K3LiPa3S8 [R-3m]; r2SCAN+rVV10; cell volume (hexagonal axes): 1238 Å³; number of atoms in the cell: 45; volume per atom: 27.51 Å³
rubidium metasilicate (Rb2SiO3) [Cmcm]; r2SCAN+rVV10; unit cell volume (Z = 4): 432.0 Å³
Ca2Ga4GeSn [Cmmm]; r2SCAN; volume of the conventional unit cell: 338.1 Å³; number of atoms in the cell: 16; volume per atom: 21.13 Å³
O5TiW [C2/m]; r2SCAN+rVV10; volume of the unit cell (28 atoms): 331.2 Å³
N2OTaY [Ima2]; r2SCAN; conventional cell volume: 247.7 Å³; number of atoms in the cell: 20
Mn5O24Si8Zr [P4/nbm]; r2SCAN+U+rVV10; unit cell volume: 811.7 Å³; number of formula units Z: 2
SbPO4 [P21/m]; HSE06; unit cell volume: 175.6 Å³; number of atoms in the cell: 12
MoNbW2 [Fm-3m]; PBEsol; unit cell volume (Z = 4): 255.4 Å³
Pt2Se5TaTe [Cm]; r2SCAN+D3(BJ); conventional cell volume (18 atoms): 405.5 Å³
YOs2GeAs [I4mm]; r2SCAN; cell volume: 176.9 Å³; number of atoms in the cell: 10
hexagonal close-packed nickel; vdW-DF2; conventional cell volume: 23.62 Å³; number of atoms in the cell: 2
Mg5OSe4 [Immm]; r2SCAN; unit cell volume (20 atoms): 364.2 Å³; volume per atom: 18.21 Å³
CoS4Zr2 [Cm]; r2SCAN; volume of the conventional unit cell: 272.2 Å³; number of formula units Z: 2
AcBaTe4 [P4mm]; r2SCAN+rVV10; conventional cell volume (Z = 1): 212.8 Å³
GaInV4 [C2/m]; HSE06; unit cell volume: 176.3 Å³; number of formula units Z: 2; volume per atom: 14.69 Å³
GdGe4Y2 [Cmcm]; PBE+U; cell volume (Z = 4): 632.8 Å³
Rb2CaMgBi2 [P-4m2]; SOGGA; volume of the unit cell: 227.0 Å³; number of formula units Z: 1
BaZnIn4 [Cmcm]; r2SCAN; cell volume V (Z = 4): 648.5 Å³
Ag2AlBS4 [I-4]; r2SCAN; cell volume: 298.2 Å³; number of atoms in the cell: 16
AuIn5Se8 [F-43m]; PET-OMAD-S (machine-learned potential); unit cell volume (56 atoms): 1452 Å³; volume per atom: 25.93 Å³
AsCaGePd2 [Fmm2]; OFR2; cell volume V: 370.4 Å³; number of formula units Z: 4; volume per atom: 18.52 Å³
F12Ra2Rb2V3 [P-3m1]; r2SCAN+rVV10; unit cell volume: 286.1 Å³; number of atoms in the cell: 19
AlFeMo2Na2O10 [P1]; r2SCAN+U; volume of the conventional unit cell (64 atoms): 843.5 Å³
AsBi2Ni4P3Sb2 [P1]; PBEsol; conventional cell volume (12 atoms): 207.0 Å³; volume per atom: 17.25 Å³